Calculated properties

Formula  Space group  Functional  Result
VNbWP3  R3  LAK  density of states within about 0.4 eV of the Fermi level 0.436 states/eV per atom
Nd2MgIrO6  P21/c  HSE06  electronic permittivity 4.80; refractive index 2.19; birefringence 0.067; reflectance below the gap 0.139; electronic polarisability 16.2 Å³ per formula unit